Simulation summary

Calculations on tetragonal Na2Ti2As2O [No. 139] with PBE0 yield a volume of the conventional unit cell of 251.3 Å³ and a number of formula units Z of 2.
Calculations on cubic PtCu [No. 221] with PET-OMat-S (machine-learned potential) yield a volume of the conventional unit cell (Z = 1) of 27.46 Å³.
Calculations on rhombohedral CoNiGe2Si2 [No. 166] with hybrid DFT (HSE06) yield a volume of the conventional unit cell (hexagonal axes, 18 atoms) of 245.2 Å³.
With DFT (PBEsol), we obtain for cubic NiSn2 [No. 225] a volume of the conventional unit cell (12 atoms) of 238.6 Å³.
With SevenNet-0 (machine-learned potential), we obtain for tetragonal BaTe2S [No. 113] a volume of the conventional unit cell of 277.4 Å³, a number of formula units Z of 2 and a volume per atom of 34.68 Å³.
Calculations on monoclinic SrCa2PbCl8 [No. 10] with r2SCAN+rVV10 yield a volume of the conventional unit cell (12 atoms) of 354.2 Å³.
With r2SCAN+rVV10, we obtain for monoclinic VSbO5 [No. 15] a volume of the conventional unit cell of 395.4 Å³ and a number of atoms in the cell of 28.
With PET-MAD-S 1.6+D3(BJ) (machine-learned potential), we obtain for GeHf2N4 [P21/m] a volume of the conventional unit cell (14 atoms) of 203.3 Å³.